Computed values

With r²SCAN, we obtain for ScRu3Sn2 (P-3m1) an energy above hull of 0.0 meV/atom, a cohesive energy of 5.35 eV/atom, a states at Fermi level of 0.29 per eV per atom, an unenhanced Sommerfeld coefficient of 4.08 mJ/(mol K²), a density of 9.97 g/cm³ and a formation energy with spin-orbit coupling of -0.441 eV/atom. With r2SCAN+rVV10, we obtain for La6IrTe5 (No. 12) an energy above hull of 0.0 meV/atom, a cohesive energy of 5.48 eV/atom, a states at Fermi level of 0.58 per eV per atom, an unenhanced Sommerfeld coefficient of 16.4 mJ/(mol K²), a density of 6.93 g/cm³ and a formation energy with spin-orbit coupling of -1.682 eV/atom. With r²SCAN, we obtain for La3Cu2Sn2 (No. 71) an energy above hull of 58 meV/atom, a cohesive energy of 4.33 eV/atom, a states at Fermi level of 0.57 per eV per atom, an unenhanced Sommerfeld coefficient of 9.45 mJ/(mol K²), a density of 6.71 g/cm³ and a formation energy with spin-orbit coupling of -0.607 eV/atom. Calculations on KPtUS3 (Cmcm) with r²SCAN yield an energy above hull of 51 meV/atom, a cohesive energy of 4.86 eV/atom, a states at Fermi level of 0.43 per eV per atom, an unenhanced Sommerfeld coefficient of 6.06 mJ/(mol K²), a density of 6.66 g/cm³ and a formation energy with spin-orbit coupling of -1.384 eV/atom. With r²SCAN, we obtain for KNa2RhF8 (No. 10) an energy above hull of 72 meV/atom, a cohesive energy of 3.58 eV/atom, a states at Fermi level of 0.38 per eV per atom, an unenhanced Sommerfeld coefficient of 10.8 mJ/(mol K²) and a density of 3.20 g/cm³. With r²SCAN, we obtain for HfNiGa (No. 189) an energy above hull of 0.0 meV/atom, a cohesive energy of 5.29 eV/atom, a states at Fermi level of 0.25 per eV per atom, an unenhanced Sommerfeld coefficient of 1.74 mJ/(mol K²), a density of 11.2 g/cm³ and a formation energy with spin-orbit coupling of -0.674 eV/atom. With r²SCAN, we obtain for CaIr2Ga3 (No. 63) an energy above hull of 11 meV/atom, a cohesive energy of 4.77 eV/atom, a states at Fermi level of 0.42 per eV per atom, an unenhanced Sommerfeld coefficient of 5.94 mJ/(mol K²), a density of 9.81 g/cm³ and a formation energy with spin-orbit coupling of -0.611 eV/atom. With r²SCAN, we obtain for Ti4FeSb2 (No. 140) an energy above hull of 33 meV/atom, a cohesive energy of 4.53 eV/atom, a states at Fermi level of 0.56 per eV per atom, an unenhanced Sommerfeld coefficient of 9.24 mJ/(mol K²), a density of 6.26 g/cm³ and a formation energy with spin-orbit coupling of -0.455 eV/atom. With r²SCAN, we obtain for Ba2CmTiO6 (Fm-3m) an energy above hull of 47 meV/atom, a cohesive energy of 6.14 eV/atom, a states at Fermi level of 0.35 per eV per atom, an unenhanced Sommerfeld coefficient of 1.01 ×10⁻⁴ k_B/K per atom, a density of 7.49 g/cm³ and a net moment of 6 μB per formula unit. With r²SCAN, we obtain for SmPtSn (No. 189) (remark: 4f levels left out) an energy above hull of 0.0 meV/atom, a states at Fermi level of 0.29 per eV per atom, an unenhanced Sommerfeld coefficient of 2.04 mJ/(mol K²), a density of 11.48 g/cm³ and a formation energy with spin-orbit coupling of -1.157 eV/atom. With r²SCAN, we obtain for Zr3IrZn2 (No. 164) an energy above hull of 86 meV/atom, a cohesive energy of 5.01 eV/atom, a states at Fermi level of 0.64 per eV per atom, an unenhanced Sommerfeld coefficient of 9.00 mJ/(mol K²), a density of 9.10 g/cm³ and a formation energy with spin-orbit coupling of -0.485 eV/atom. With r²SCAN, we obtain for Sm2Cu3As3 (No. 62) an energy above hull of 21 meV/atom, a states at Fermi level of 0.06 per eV per atom, an unenhanced Sommerfeld coefficient of 1.04 mJ/(mol K²) and a density of 7.93 g/cm³. Calculations on ZrMnSn (No. 194) with r²SCAN yield an energy above hull of 43 meV/atom, a cohesive energy of 4.44 eV/atom, a states at Fermi level of 0.70 per eV per atom, an unenhanced Sommerfeld coefficient of 4.98 mJ/(mol K²), a density of 7.49 g/cm³ and a formation energy with spin-orbit coupling of -0.385 eV/atom. With r²SCAN, we obtain for Ba2Mg6AgAl (R-3m) an energy above hull of 70 meV/atom, a cohesive energy of 2.17 eV/atom, a states at Fermi level of 0.46 per eV per atom, an unenhanced Sommerfeld coefficient of 10.9 mJ/(mol K²) and a density of 3.10 g/cm³. With r²SCAN, we obtain for CrRh2Ir (No. 123) an energy above hull of 6 meV/atom, a cohesive energy of 5.55 eV/atom, a states at Fermi level of 0.90 per eV per atom, an unenhanced Sommerfeld coefficient of 8.48 mJ/(mol K²), a density of 13.7 g/cm³ and a formation energy with spin-orbit coupling of -0.183 eV/atom. Calculations on YFePdSi2 (No. 119) with r²SCAN yield an energy above hull of 26 meV/atom, a cohesive energy of 5.20 eV/atom, a states at Fermi level of 0.63 per eV per atom, an unenhanced Sommerfeld coefficient of 7.45 mJ/(mol K²) and a density of 6.25 g/cm³. With r²SCAN, we obtain for Ti2MnIr2PdAl2 (No. 115) an energy above hull of 0.0 meV/atom, a cohesive energy of 5.63 eV/atom, a states at Fermi level of 0.30 per eV per atom, an unenhanced Sommerfeld coefficient of 5.76 mJ/(mol K²), a density of 10.4 g/cm³ and a formation energy with spin-orbit coupling of -0.860 eV/atom. With r²SCAN, we obtain for TiAuSi2 (No. 63) an energy above hull of 98 meV/atom, a cohesive energy of 4.68 eV/atom, a states at Fermi level of 0.46 per eV per atom, an unenhanced Sommerfeld coefficient of 4.36 mJ/(mol K²), a density of 7.95 g/cm³ and a formation energy with spin-orbit coupling of -0.333 eV/atom. Calculations on GdFe2GeP (No. 107) with r²SCAN yield an energy above hull of 119 meV/atom, a cohesive energy of 4.76 eV/atom, a states at Fermi level of 0.36 per eV per atom, an unenhanced Sommerfeld coefficient of 4.25 mJ/(mol K²) and a density of 7.85 g/cm³. Calculations on Ba4Au3Al (Pmm2) with r²SCAN yield an energy above hull of 57 meV/atom, a cohesive energy of 3.37 eV/atom, a states at Fermi level of 0.61 per eV per atom, an unenhanced Sommerfeld coefficient of 11.52 mJ/(mol K²), a density of 6.95 g/cm³ and a formation energy with spin-orbit coupling of -0.619 eV/atom. Calculations on Ti8Ni3Ag (No. 123) with r²SCAN yield an energy above hull of 0.0 meV/atom, a cohesive energy of 4.75 eV/atom, a states at Fermi level of 0.62 per eV per atom, an unenhanced Sommerfeld coefficient of 17.6 mJ/(mol K²) and a density of 6.10 g/cm³. Calculations on Ca2Mg2Zn (No. 15) with r²SCAN yield an energy above hull of 59 meV/atom, a cohesive energy of 1.93 eV/atom, a states at Fermi level of 0.67 per eV per atom, an unenhanced Sommerfeld coefficient of 7.85 mJ/(mol K²) and a density of 2.35 g/cm³. With r²SCAN, we obtain for Sc4FeCu3 (P4/mmm) an energy above hull of 60 meV/atom, a cohesive energy of 4.23 eV/atom, a states at Fermi level of 0.88 per eV per atom, an unenhanced Sommerfeld coefficient of 16.56 mJ/(mol K²) and a density of 5.26 g/cm³. With r²SCAN, we obtain for CuAgAl (No. 107) an energy above hull of 74 meV/atom, a cohesive energy of 3.54 eV/atom, a states at Fermi level of 0.20 per eV per atom, an unenhanced Sommerfeld coefficient of 1.41 mJ/(mol K²) and a density of 7.67 g/cm³.